Simulation summary

At the r2SCAN level, BeTe (F-43m) (+1.2% biaxial strain in the (110) plane) shows a strain energy per atom of 2.727 meV/atom and an average in-plane normal stress (+ tensile, − compressive) of 1.597 GPa.
According to r2SCAN+SOC, Fr2AsCl5 (I4mm, No. 107) (under biaxial strain of +0.75% in the (001) plane) has a strain energy per atom of 0.173 meV/atom and an average in-plane normal stress (+ tensile, − compressive) of 0.100 GPa.
According to r2SCAN+D3(BJ), TaScS4 (P2/m, No. 10) (+2.4% biaxial strain in (100), no Poisson relaxation) has a strain energy per atom of 12.56 meV/atom and an average in-plane normal stress (+ tensile, − compressive) of 3.796 GPa.
At the mBEEF level, ZnAl2O4 spinel (Fd-3m) (-2.25% uniaxial strain along [111], other dimensions held) shows a strain energy per atom of 6.277 meV/atom and a uniaxial stress σ (positive in tension) of -9.495 GPa.
According to PBEsol, Hg4SSe2Te (R3m, No. 160) (under biaxial strain of -0.75% in the (10-10) plane) has a strain energy per atom of 0.574 meV/atom and an average in-plane normal stress (+ tensile, − compressive) of -0.439 GPa.
According to PET-OMat-S (machine-learned potential), L12 GaFe3 (Pm-3m, No. 221) (under +1.5% shear between [001] and [110]) has a strain energy per atom of 0.938 meV/atom and a τ_shear of 1.641 GPa.
At the optPBE-vdW level, Cd3PbSe3Te (Pmm2, No. 25) (under biaxial strain of -3% in the (010) plane) shows a strain energy per atom of 7.699 meV/atom and an average in-plane normal stress (+ tensile, − compressive) of -1.076 GPa.
According to PET-MAD-S 1.6 (machine-learned potential), Zn2SiO4-II (uniaxial strain ε = -2% along [001]) has a strain energy per atom of 1.193 meV/atom and a uniaxial stress σ (positive in tension) of -1.658 GPa.
At the PET-OMAD-S (machine-learned potential) level, ZnBaSb2 (P4/nmm, No. 129) (under biaxial strain of +1.6% in the (001) plane) shows a strain energy per atom of 3.187 meV/atom and an average in-plane normal stress (+ tensile, − compressive) of 1.142 GPa.
At the MACE-MPA-0 (machine-learned potential) level, Ga5IrZr (P4/mmm, No. 123) (+2% biaxial strain in (001), no Poisson relaxation) shows a strain energy per atom of 9.908 meV/atom and an average in-plane normal stress (+ tensile, − compressive) of 4.313 GPa.
According to PET-MAD-S 1.6 (machine-learned potential), Co9TiTa2 (P-3m1, No. 164) (under biaxial strain of -1.5% in the (0001) plane) has a strain energy per atom of 8.959 meV/atom and an average in-plane normal stress (+ tensile, − compressive) of -8.600 GPa.
According to N12, Cd4Mg2TeSSe4 (C2/m, No. 12) (under biaxial strain of -1.5% in the (001) plane) has a strain energy per atom of 3.862 meV/atom and an average in-plane normal stress (+ tensile, − compressive) of -1.699 GPa.
At the SevenNet-l3i5 (machine-learned potential) level, ReUB3 (P6_3/mmc, No. 194) (under biaxial strain of +1.2% in the (0001) plane) shows a strain energy per atom of 5.477 meV/atom and an average in-plane normal stress (+ tensile, − compressive) of 6.367 GPa.
According to PBEsol, Mg2Cd2HgTe5 (R3m) (-3.6% biaxial strain in the (0001) plane) has a strain energy per atom of 19.61 meV/atom and an average in-plane normal stress (+ tensile, − compressive) of -2.620 GPa.
According to SevenNet-0+D3(BJ) (machine-learned potential), MnTe (Cmc2_1, No. 36) (+2.4% biaxial strain in (100), no Poisson relaxation) (remark: doubtful) has a strain energy per atom of 10.75 meV/atom and an average in-plane normal stress (+ tensile, − compressive) of 2.107 GPa.
According to r2SCAN, SiGe (P-6m2, No. 187) (under +2.4% shear between [0001] and [11-20]) has a strain energy per atom of 2.036 meV/atom and a τ_shear of 1.275 GPa.